Computed values

HSE run on goethite (ferric oxyhydroxide) finished: electronic contribution to the dielectric constant = 4.58, refr. index = 2.14, Δn = 0.066, below-bandgap Fresnel reflectance = 0.132, clamped-ion polarisability = 4.53 Å³ per formula unit [experiment: refractive index 2.39 (goethite (α), at 589 nm, anisotropic crystal), size of the birefringence 0.14 (goethite, at 589 nm)]
SOGGA run on Bi2Sn3As6 in Cm, Pb substituting for Sn (site 3 of 3), 1 in 9 finished: density of states N(E) averaged over approximately EF ± 0.4 eV = 0.290 states/eV per atom
r²SCAN run on SrAu3Ga5 in Cmcm finished: Fermi-level DOS including spin-orbit effects = 0.27 per eV per atom
r²SCAN run on TbPtSb in F-43m finished: √⟨u²⟩ per Cartesian component for Tb at 298 K = 0.071 Å, √⟨u²⟩ per Cartesian component for Pt at 298 K = 0.082 Å, √⟨u²⟩ per Cartesian component for Sb at 298 K = 0.071 Å
HSE run on CuMnSbO6(100) surface in P4_2nm, terminated by 3 O over CuMnSb, pattern: 2 of 2 that end so, from the bulk band edges finished: surface electron affinity (EA) = 7.01 eV
a dielectric-dependent hybrid+SOC run on BaTiO3/BaxSr1−xTiO3 (x = 0.5) heterojunction, (001) orientation, at the in-plane lattice constant of SrTiO3 finished: valence band offset of the first layer with respect to the second layer = 0.017 eV, calculated Eg(first layer) = 3.203 eV, calculated Eg(second layer) = 3.300 eV
r²SCAN+rVV10 run on BiVO4(010) [C2/c] on a CaMoO4(001) [I4_1/a] substrate finished: work of interfacial separation = 1.32 J m⁻², shortest interfacial contact distance = 2.44 Å, interfacial dipole shift = 0.358 eV
LDA run on Ga2In2AsSb3 in R3m finished: density of states N(E) averaged over approximately EF ± 0.2 eV = 0.077 states/eV per atom